{"compound": "TiMn2", "space_group": "P63/mmc", "method": "PBEsol", "unit cell volume (Z = 4) [Å³]": 146.0}
{"compound": "In4As3Se", "space_group": "I-42m", "method": "r2SCAN+rVV10", "unit cell volume [Å³]": 472.2, "number of atoms in the cell": 16}